Computed values

DFT (r2SCAN) gives the (110) surface plane of Hf4SiN2 (Cmcm) a γ_surf of 2.10 J/m^2.
DFT (r2SCAN) predicts that ScAu2Zn3 (P6/mmm) has a DOS at the Fermi level (SOC included) of 0.29 per eV per atom.
r2SCAN + spin-orbit coupling gives YMoMnSi2 (I-4m2) a magnetocrystalline anisotropy energy per unit volume of 0.51 MJ/m³, a magnetic anisotropy energy (MAE) of 0.27 meV per magnetic atom, a magnetocrystalline anisotropy field μ₀H_A of 3.3 T, a dimensionless magnetic hardness (κ) of 2.07, an upper limit of the energy product of 30 kJ/m³ and a spin-only magnetisation of 0.39 T.
DFT (r2SCAN) predicts that FeHfGe2 (P4/nmm) has a number of electrons in occupied 5d states per Hf atom of 3.2, an occupied Hf 5d band center relative to the Fermi level of -2.59 eV, a number of electrons in occupied 3d states per Fe atom of 6.7, an occupied Fe 3d band center relative to the Fermi level of -2.91 eV, a number of electrons in occupied 4s states per Ge atom of 1.3 and an occupied Ge 4s band center relative to the Fermi level of -8.94 eV.
DFT (r2SCAN) predicts that Sc6InS4 (Cmcm) has an E_form of -1.68 eV atom⁻¹.
DFT (r2SCAN) predicts that the (10-12) surface of CaBe4CN2 (P-3m1) has a surface ionization potential of 2.30 eV.
RPBE predicts that NiTe3 (P-3m1) (compare: mixture) has a GGA-RPBE atomic volume of 26.47 Å³ per atom and a ΔEf (RPBE) of -0.055 eV atom⁻¹.
TM gives Bi3Mg4K (P4/mmm) (remark: doubtful: the gap is so narrow that the bands may be inverted) an orientationally averaged effective hole mass (harmonic average) of 0.287 m₀.
DFT (r2SCAN) gives Ag2B2SeS3 (C2) a vibrational free energy at 50 K of 52 meV atom⁻¹, a vibrational free energy at 100 K of 48 meV atom⁻¹, a vibrational free energy at 200 K of 32 meV atom⁻¹, a vibrational free energy at 298 K of 8 meV atom⁻¹, a vibrational free energy at 600 K of -106 meV atom⁻¹ and a vibrational free energy at 1000 K of -313 meV atom⁻¹.
DFT (r2SCAN) predicts that Al2CuRh (Cmme) has a bulk resistivity times mean free path along the axis where the product is largest of 93.9 ×10⁻¹⁶ Ω m².
Stillinger-Weber (force field) gives ordered ZnS0.4Se0.2Te0.4 (Cm) (+1% biaxial strain in the (001) plane) (remark: without LO-TO splitting) a maximum zone-center phonon frequency (no LO-TO splitting) of 426 cm-1.
r2SCAN+U predicts that gamma-MnO2H (at 300 K) has a frequency ω at which the normalized cumulative κL reaches 50% of 101 cm-1 and a frequency ω at which the normalized cumulative κL reaches 90% of 229 cm-1.
DFT (r2SCAN) predicts that Al7Co6Y7 (P4/mbm) has an average QTAIM charge of Y of 1.49 e, an average QTAIM charge of Co of -2.09 e and an average QTAIM charge of Al of 0.31 e.
DFT (r2SCAN) predicts that the (10-1) surface plane of SrO2 (C2/c) has a surface ionization potential of 4.80 eV.
DFT (r2SCAN) gives La5Ir2AuIn2 (P4/mbm) an average QTAIM charge of La of 1.34 e, an average QTAIM charge of Ir of -1.78 e, an average QTAIM charge of Au of -1.55 e and an average QTAIM charge of In of -0.78 e.
DFT (r2SCAN) predicts that LiCaMnH8 (I-4) has an electron band mass of 1.60 m₀.
DFT (r2SCAN) gives Ni2La3Si7 (Cmmm) an E_form of -0.60 eV atom⁻¹.
DFT-PBEsol gives ZnO (P63mc) (remark: doubtful) a relative permittivity εr (electronic contribution, averaged over directions) of 5.541 and a static refractive index n(0) averaged over directions of 2.354. In experiments on ZnO (hexagonal, P63mc), the refractive index is 2.004 (293 K). In experiments on ZnO (wurtzite, P63mc), the electronic permittivity is 3.75.
DFT (r2SCAN) gives WSc2H6 (Fm-3m) an electron band mass of 0.66 m₀.
DFT (LDA) predicts that ordered Hf0.6Zr0.4Se1.2Te0.8 (P3m1) has a mean density of states in a window of roughly ±0.4 eV centred on EF of 0.257 states/eV per atom.
Boltzmann equation in PET-MAD, on a structure that the potential relaxed and DFT didn't predicts that MgRh2O4 (Fd-3m) (temperature: 300, grain: 50) has a wave-like tunneling fraction of κL at 300 K from the Boltzmann transport equation with a machine learning potential of 1.03 %, a τ_4ph⁻¹/τ_tot⁻¹ for heat-carrying phonons at T = 300 K (machine-learned potential, Boltzmann equation) of 3.0 %, a MFP below which phonons contribute 50% of κ_lat at 300 K (ML potential, BTE) of 175.9 nm, a 300 K lattice thermal conductivity (LTC) along a from the Peierls–Boltzmann equation using a machine-learned potential of 52.43 W/mK, a MLIP-BTE κl ∥ b at 300 K of 52.43 W/mK and a c-axis κ_lat at 300 K from Boltzmann transport with a machine-learned force field of 52.43 W/mK.
DFT (r2SCAN) gives IrFe2Mn (P4/mmm) an Im ε_inter at ħω = 3 eV of 20 and an Im ε_inter at ħω = 5 eV of 7.8.
HSE06 + spin-orbit coupling predicts that hole carriers in AlCuTeSe (Cc) has a largest ratio of power factor to scattering time at 300 K with a thermopower of at least 100 μV/K in magnitude of 6.3 ×10¹⁰ W/(m K² s).
DFT (r2SCAN) predicts that Sc5Si3 (I4/mcm) (remark: metallic, and in good metals electrons carry most of the heat) has a Pugh's ductility index (B/G) of 1.77, a speed of longitudinal sound waves of 6.82 km s⁻¹, a transverse elastic wave velocity vt of 3.87 km s⁻¹, a mean sound speed of 4.30 km s⁻¹, a TD of 478 K and an amorphous limit of the lattice thermal conductivity of 1.1 W/mK.